Simulation summary

DFT (r2SCAN) predicts that Mn2BiTe (P-6m2) has a unscreened plasma energy of free electrons of 2.50 eV, a least unscreened plasma energy over polarisations of 1.33 eV, a lowest plasmon of 15.31 eV, a sunlight absorbed by an opaque piece of 50 %, a daylight through a 10 nm film of 20 % and a width of hyperbolic range of 0.10 eV.
hybrid DFT (HSE06) predicts that the (11-3) surface of MgCdTe2 (Cm) (ending in MgCdTe2 over MgCdTe2, from the bulk band edges) has a surface ionization energy of 6.06 eV.
HISS gives the (010) surface of HgZnS2 (Pna21) (7.9 Å film) (remark: doubtful: it includes the strain energy of another functional's geometry) a surface energy of 0.32 J/m2.
DFT (PBEsol) gives Sc4Sb3S (Cmmm) a bulk modulus of 78 GPa.
r2SCAN+rVV10 shifted to the HSE06 gap predicts that Rb2MgBr4 (I4/mmm) has an onset of direct absorption at 1 per μm of 5.31 eV, a theoretical onset above band gap of 0.27 eV, an onset of direct absorption at 10 per μm of 5.94 eV, a direct absorption at 589 nm of 0.00 per μm and an efficiency of an ideal solar cell 0.5 μm thick by direct absorption of 0.0 %.
PBEsol+DMFT predicts that Sr2PdO4 (Cmmm) has a largest lasting moment of a d shell in the paramagnet of 0.000 μB and a largest instantaneous moment of a d shell of 1.113 μB.
DFT (r2SCAN) predicts that U2Ru3Si5 (C2/c) has a formation energy of -0.71 eV/atom.
DFT (r2SCAN) predicts that glassy silicon aluminum oxynitride (Si0.55Al0.45O1.521N0.169) (remark: a learned potential made the glass) has a formation energy of -2.759 eV/atom.